Simulation summary

When TaIrP [Pnma] is calculated with r2SCAN, the unit cell volume is 172.2 Å³ and the number of formula units Z is 4. We ran PET-OMAD-S (machine-learned potential) on Ga$_{5}$AlP$_{4}$Sb$_{2}$ [#156] and found that its cell volume V is 272.5 Å³, its number of atoms in the cell is 12 and its volume per atom is 22.71 Å³. When Ba2CuOsO6 [I4/mmm] is calculated with r2SCAN, the volume of the conventional unit cell (20 atoms) is 266.4 Å³ and the volume per atom is 13.32 Å³. We ran MACE-MPA-0 (machine-learned potential) on SrAg$_{2}$GaGe [#107] and found that its conventional cell volume (Z = 2) is 223.9 Å³. When Sn2PtSe6 [C2/m] is calculated with HSE06+D3, the unit cell volume is 447.8 Å³, the number of formula units Z is 2 and the volume per atom is 24.88 Å³. When CuBO$_{2}$ [#12] is calculated with r2SCAN, the volume of the unit cell is 172.2 Å³, the number of atoms in the cell is 16 and the volume per atom is 10.76 Å³. We ran r2SCAN+U+rVV10 on VI$_{2}$Br [#38] and found that its cell volume V is 542.1 Å³ and its number of atoms in the cell is 16. When Ba$_{2}$NiSn$_{6}$ [#164] is calculated with r2SCAN, the unit cell volume (9 atoms) is 263.2 Å³.